First-principles data

When a Zr_Ta center in orthorhombic Ta₃N₅ (space group Cmcm) (Wyckoff position 4c at (0, 0.2, 0.25)) is calculated with DD-RSH-CAM, the trap level Et − Ev (3+/-) is 0.89 eV and the trap depth Ec − Et (3+/-) is 1.46 eV. When the Ge_Y-Oᵢ complex in C-type Y₂O₃ is calculated with hybrid DFT (HSE06) (remark: Ge_Y–O_i(-1) is lower with its parts further apart), the trap level Et − Ev (+/-) is 2.08 eV, the trap depth Ec − Et (+/-) is 3.58 eV, the trap level Et − Ev (-/3-) is 3.97 eV and the trap depth Ec − Et (-/3-) is 1.69 eV. We ran r2SCAN+rVV10 with HSE06 band edges on a Pbᵢ center in orthorhombic PbIBr (space group Pnma) (remark: further charges may be stable) and found that its trap level Et − Ev (4+/3+) is 0.10 eV, its trap depth Ec − Et (4+/3+) is 3.16 eV, its trap level Et − Ev (3+/2+) is 0.15 eV, its trap depth Ec − Et (3+/2+) is 3.11 eV, its trap level Et − Ev (2+/0) is 2.20 eV and its trap depth Ec − Et (2+/0) is 1.06 eV. We ran DFT (r2SCAN) on the W_Hf-Oᵢ complex in monoclinic HfO₂ (remark: W_Hf–O_i(+2) is lower with its parts further apart) and found that its trap level Et − Ev (2+/0) is 0.94 eV. When Mg on Ti's site next to Y on Ti's site in anatase TiO2 (space group I41/amd) is calculated with DFT (r2SCAN) (remark: the host may rearrange around Mg_Ti–Y_Ti(+1); a lower state of Mg_Ti–Y_Ti(+1) may be missing; the host may rearrange around Mg_Ti–Y_Ti(0)), the trap level Et − Ev (+/0) is 0.14 eV.